r2SCAN meta-GGA gives orthorhombic lanthanum yttrium bismuth antimonide La3Y2Bi4Sb (Imm2) a volume per atom of 34 Å³/atom. r2SCAN with HSE06 band edges predicts that Sn vacancy in ZnSn2O5 (Cmcm) (in the growth that favours it most) (remark: further charges may be stable) has a formation energy (charge -4, Fermi level at VBM) of 14.42 eV. r2SCAN+rVV10 predicts that a trigonal CaI2(0001)/tetragonal CuGaS2(110) stack has an ideal work of separation (W_sep) of 0.192 J/m², a shortest distance across the interface of 3.64 Å and an interface dipole barrier of -0.172 eV. PBEsol, with HSE06's band energies gives cubic cadmium rhodium oxide CdRh2O4 (Fd-3m) a relative contribution of acoustic phonons to the resistivity for conduction electrons, to the nearest 5 per cent of 5 %, a momentum relaxation time τm of electrons of 42 fs, an electron mobility μe along the most favorable axis, from full electron–phonon matrix elements of 110 cm²/(V s), a thermopower magnitude at an electron density of 10¹⁸ cm⁻³ from the same model of 530 μV/K, a conduction-band density-of-states mass from the HSE06 band structure of 1.97 m_e and an electron weighted mobility μw (mobility × DOS mass^(3/2)) of 310 cm²/(V s). r2SCAN meta-GGA predicts that CaPdGeSi2 (I4mm) has an E_form of -0.5 eV atom⁻¹. r2SCAN meta-GGA predicts that tetragonal Mg4Pt15In intermetallic (P4/mmm) has a CIELAB lightness L* of 85, an a* value of -4, a CIELAB yellow-blue coordinate b* of 0.00 and a C* (CIELAB color) of 4. r2SCAN meta-GGA gives BaPdGa4 (Pmma) an electric field gradient Vzz at Ba of -5.56 ×10²¹ V/m², an electric field gradient asymmetry η at the barium nucleus of 0.47, a magnitude of CQ(Ba) of 31.7 MHz, a highest ν_NQR(Ba) of 16.4 MHz, an electric field gradient Vzz at Pd of 1.94 ×10²¹ V/m² and an electric field gradient asymmetry η at the palladium nucleus of 0.25. r2SCAN+SOC gives an Au dopant on a Pd site (site 1 of 3) in monoclinic Ca6Pd5 intermetallic (C2/m) (on 1 of 15 sublattice sites) a density of states within about 0.4 eV of the Fermi energy of 0.367 states/eV per atom. r2SCAN+rVV10 predicts that C16H10CuF6N2O2 (P-1) has a magnetic moment of 0.0 μ_B/atom. r2SCAN + SOC predicts that tetragonal Sc5Fe2Au intermetallic (I4/mcm) has a MCA constant of -1.69 MJ/m³, a MCA energy of -0.84 meV per magnetic atom and a spin magnetization μ₀M of 0.12 T. r2SCAN meta-GGA predicts that the (10-10) surface of Sc2InS (P63/mmc) has an adsorption energy of intact NH3 (r²SCAN) of -1.04 eV. r2SCAN+rVV10 with HSE06 band edges gives a vacant Se site in alpha-tin selenide (Δμ at the growth limit of lowest defect ΔHf) (remark: further charges may be stable) a formation energy (charge +2, Fermi level at VBM) of 0.39 eV, a formation energy (charge +1, Fermi level at VBM) of 1.13 eV and a formation energy (charge 0, Fermi level at VBM) of 1.50 eV. r2SCAN+rVV10 predicts that cubic ordered YTe0.25Se0.75 (Pm-3m) has a volume per atom of 25 Å³/atom. r2SCAN+D3(BJ) predicts that a neutral vacant O site (next to 1 Ta and 2 V) in tetragonal vanadium tantalum oxide VTaO4 (I-4m2) (30-atom cell, chemical potentials of the pure elements) (remark: doubtful: it includes the strain energy of another functional's geometry) has a defect formation energy of 5.5 eV. r2SCAN+rVV10 predicts that orthorhombic nickel vanadium germanide Ni4V2Ge5 (Ibam) (using the Ti4V2Ge5 cell parameters) has a theoretical energy band gap of 0.0 eV. r2SCAN+U+rVV10 predicts that monoclinic copper cobalt chloride CuCo2Cl6 (C2/c) has a magnetic moment of 0.0 μ_B/atom. r2SCAN with HSE06 band edges gives a Mg dopant on a La site in tetragonal LaNbO4 (lanthanum niobate) (I4_1/a) (Δμ at the growth limit of lowest defect ΔHf) a formation energy (charge +2, Fermi level at VBM) of 0.82 eV, a formation energy (charge +1, Fermi level at VBM) of 1.88 eV and a formation energy (charge -1, Fermi level at VBM) of 4.21 eV. DFT-LDA gives tetragonal calcium indium oxide Ca3In2O6 (I4/mmm) (at p = 6 GPa) a theoretical minimum direct energy gap of 2.169 eV. r2SCAN meta-GGA gives triclinic silver fluoride Ag5F7 (P-1) a magnetic moment of 0.0 μ_B/atom. r2SCAN meta-GGA predicts that Zr2CuP (Amm2) has a Fermi-level DOS projected onto Zr 4d orbitals (per eV per Zr atom) of 0.85, a Fermi-level DOS projected onto Cu 3d orbitals (per eV per Cu atom) of 0.14 and a Fermi-level DOS projected onto P 3p orbitals (per eV per P atom) of 0.048. r2SCAN meta-GGA gives Sr3Ga3TaSi2O14 (P321) an incompressibility of 106 GPa. r2SCAN meta-GGA predicts that Yb8Si11 (Imm2) has a volume per atom of 20 Å³/atom. r2SCAN meta-GGA gives cubic potassium neptunium oxide KNp4O12 (Im-3m) an E_form of -3.0 eV atom⁻¹. PBEsol+SOC predicts that tetragonal Au2PdCuIn2 intermetallic (P-4m2) (remark: doubtful: it includes the strain energy of another functional's geometry) has an E_form of -0.1 eV atom⁻¹.